CaGaGe in P63/mmc by DFT (r2SCAN) → unit cell volume (Z = 4) 265.6 Å³
Nb2Ir3 in Immm by DFT (LDA) → unit cell volume (10 atoms) 151.0 Å³
WTi4C4N in R-3m by DFT (r2SCAN) → cell volume V (hexagonal axes) 300.6 Å³, number of formula units Z 3
In3Mg2 in R-3m by SevenNet-0 (machine-learned potential) → cell volume V (hexagonal axes) 373.3 Å³, number of formula units Z 3
Rb2ZrF6 (rubidium hexafluorozirconate) in P-3m1 by r²SCAN+D3 → volume of the unit cell (9 atoms) 151.7 Å³
AgRbBi2S4 in C2 by hybrid DFT (HSE06) → unit cell volume 509.3 Å³, number of atoms in the cell 16
ordered AlP0.75As0.25 in R3m by PET-OMAD-S+D3(BJ) (machine-learned potential) → cell volume V (hexagonal axes, 24 atoms) 492.1 Å³
InHfTaC in P-3m1 by SCAN → cell volume V 129.4 Å³, number of atoms in the cell 8
Sn4P3 (tetratin triphosphide) in R-3m by PBE+D3 → cell volume V (hexagonal axes, Z = 3) 497.9 Å³
CsSbS2 in P2_1/c by r²SCAN+D3 → cell volume V (16 atoms) 518.7 Å³
PdBa2Ge in Amm2 by DFT (r2SCAN) → unit-cell volume (Z = 2) 259.8 Å³
Pd5Ni4Co in P-6m2 by EAM (force field) → volume of the conventional unit cell (Z = 1) 132.5 Å³
Y3In2Ga3 in P-6m2 by DFT (LDA) → unit cell volume (8 atoms) 182.9 Å³
Mn3Ti3O8 in P2/c by r²SCAN+U → unit cell volume (Z = 2) 325.4 Å³
ScIn in P4/mmm by DFT (r2SCAN) → unit-cell volume 44.56 Å³, number of atoms in the cell 2
AlHfTi6 in P-6m2 by DFT (LDA) → cell volume (8 atoms) 133.2 Å³
PtCo3Ge4 in C2/m by DFT-PBEsol → volume of the conventional unit cell 218.8 Å³, number of formula units Z 2
AgPdY2 in P4/mmm by DFT-PBEsol → unit cell volume (4 atoms) 87.48 Å³
La2PbI2 in C2/m by rev-vdW-DF2 → unit cell volume (Z = 2) 402.6 Å³, volume per atom 40.26 Å³
Cu3CrTe4 in P-43m by DFT-PBEsol → unit cell volume (8 atoms) 195.6 Å³
VLaOTe2 in C2/m by DFT (r2SCAN) → volume of the conventional unit cell 461.2 Å³, number of formula units Z 4
PtRu4Sc5 in P4/mmm by DFT (r2SCAN) → unit cell volume 165.1 Å³, number of formula units Z 1, volume per atom 16.51 Å³
Co3Mn in Pmm2 by DFT-PBE (remark: doubtful) → unit cell volume 42.63 Å³, number of atoms in the cell 4
Al6NiCu2Ru3 in Cmmm by DFT-PBEsol → cell volume (Z = 2) 309.3 Å³
Ga2Ni3IrRe2 in P-4m2 by SevenNet-l3i5 (machine-learned potential) (remark: doubtful: it relaxed to a cell whose proportions differ from the given one's by over 8%) → volume of the unit cell (Z = 1) 105.9 Å³, volume per atom 13.24 Å³
Pd3Ba2 in Immm by DFT-PBEsol → volume of the conventional unit cell (Z = 2) 243.2 Å³
HgK2SiS4 in I-42m by hybrid DFT (HSE06) → unit cell volume (Z = 2) 451.8 Å³
V5CuOs4 in P4/mmm by DFT (r2SCAN) → conventional cell volume (10 atoms) 133.2 Å³, volume per atom 13.32 Å³
ordered Si0.5Sn0.5 in I-4m2 by AM05 → unit-cell volume (4 atoms) 84.44 Å³
NaCoGe2O6 in C2/c by r²SCAN+rVV10 → conventional cell volume 426.8 Å³, number of atoms in the cell 40
Sn4Ti in Cmmm by rVV10 → volume of the conventional unit cell 265.3 Å³, number of formula units Z 2, volume per atom 26.53 Å³
NaRbTeBr6 in P312 by r²SCAN+rVV10 → conventional cell volume 332.8 Å³, number of atoms in the cell 9